Simulation summary

| crystal | symmetry | functional | result |
|---|---|---|---|
| TiNi2Al | P63/mmc | OFR2 | volume of the unit cell 103.6 Å³; number of atoms in the cell 8 |
| scheelite-type BiLiF$_{4}$ | - | r²SCAN | conventional cell volume (24 atoms) 311.5 Å³ |
| GaAsS4 | I-4, tetragonal | rev-vdW-DF2 | cell volume V 280.8 Å³; number of formula units Z 2 |
| tetragonal AlAgO$_{2}$ | I$\bar{4}$2d | r²SCAN | volume of the conventional unit cell 202.4 Å³; number of formula units Z 4 |
| tetragonal Ga$_{2}$TiZn | P4/mmm | PBEsol | cell volume V 58.41 Å³; number of formula units Z 1; volume per atom 14.60 Å³ |
| rhombohedral ZnCdTeSe | R3m | HSE06+D3 | unit-cell volume (hexagonal axes) 331.1 Å³; number of formula units Z 3; volume per atom 27.59 Å³ |
| tetragonal Sn$_{5}$S$_{4}$Se | I4/m | r²SCAN | cell volume 503.3 Å³; number of formula units Z 2 |
| monoclinic LaSbS$_{2}$Br$_{2}$ | P2$_{1}$/c | r2SCAN0 | unit cell volume 1428 Å³; number of atoms in the cell 48 |
| tetragonal In$_{2}$Zn$_{2}$Lu$_{3}$Y | I4mm | HSE06 | unit cell volume 378.4 Å³; number of formula units Z 2 |
| monoclinic Mo$_{3}$AgO$_{10}$ | P2/c | r2SCAN+U | volume of the unit cell (Z = 2) 381.4 Å³ |
| monoclinic LaTl$_{2}$I$_{5}$ | P2$_{1}$/m | r2SCAN+rVV10 | cell volume V (Z = 2) 634.1 Å³ |
| orthorhombic AlB$_{5}$N$_{6}$ | Amm2 | vdW-DF | volume of the unit cell 250.9 Å³; number of atoms in the cell 24 |
| tetragonal CdPbCs$_{2}$Br$_{6}$ | P4/mmm | PBEsol | volume of the conventional unit cell (Z = 1) 368.8 Å³ |
| tetragonal AgMgTi$_{4}$Zr$_{6}$ | I4/mmm | PBEsol | unit cell volume 474.3 Å³; number of atoms in the cell 24 |
| In2Hf2O7 | C2/m | MACE-MPA-0 (machine-learned potential) | cell volume V (Z = 2) 343.4 Å³ |
| cubic AuNi$_{4}$Hf | F$\bar{4}$3m | PBEsol | unit cell volume (24 atoms) 303.9 Å³ |
| RbPN2 | Fd-3m | r²SCAN | unit cell volume 419.2 Å³; number of formula units Z 8 |
| cubic In$_{2}$Ti$_{6}$O | Fm$\bar{3}$m | r²SCAN | volume of the conventional unit cell 580.0 Å³; number of atoms in the cell 36 |
| Au4CuZnGa2 | P4/mmm | r²SCAN | unit-cell volume (8 atoms) 126.4 Å³ |
| trigonal Sn$_{2}$PdPt$_{3}$Y$_{2}$ | P3m1 | PET-OMAD-S (machine-learned potential) | conventional cell volume 157.4 Å³; number of atoms in the cell 8 |
| orthorhombic MoNb | Cmmm | PET-OMAD-S (machine-learned potential) | unit cell volume 65.24 Å³; number of formula units Z 2 |
| monoclinic EuCaBr$_{4}$ | P2/m | r2SCAN+rVV10 | volume of the conventional unit cell 202.6 Å³; number of formula units Z 1; volume per atom 33.77 Å³ |
| In2PSb | P3m1 | r²SCAN | unit cell volume 121.2 Å³; number of formula units Z 1; volume per atom 30.29 Å³ |
| cubic Zn$_{2}$Ta | Fd$\bar{3}$m | SevenNet-l3i5 (machine-learned potential) | conventional cell volume (24 atoms) 360.2 Å³ |